DFT results

According to DFT (r2SCAN), layered LiCoO2 (+2.4% [1-100] uniaxial strain) has an a-axis lattice constant of 2.856 Å, a lattice constant c of 13.88 Å, a density ρ of 5.049 g/cm^3, a nearest-neighbor distance averaged over all atoms of 1.957 Å, a shortest Co nearest-neighbour distance of 1.917 Å and a maximum distance from Co to its first-shell neighbors of 1.933 Å. When unstrained LiCoO2 (R-3m) is measured, the density is 5010 kg/m³ (298 K). When unstrained LiCoO2 (layered, R-3m) is measured, a = 2.82, c = 14.06 Å. According to r2SCAN with HSE06 band edges, strontium incorporated on the silver sublattice in AgNiSbS3 (space group P2_12_12_1) (in the growth environment that most promotes this defect) has a formation energy in the +1 charge state with the Fermi level at the valence band maximum of 0.40 eV and a formation energy in the 0 charge state with the Fermi level at the valence band maximum of 2.07 eV. At the DFT (r2SCAN) level, HfZnGa (space group P-6m2) shows a volume of 16.6 A^3/atom. At the DFT (r2SCAN) level, BaCoGa3 (space group Pm-3m) shows a net spin moment of 0.00 μB/atom.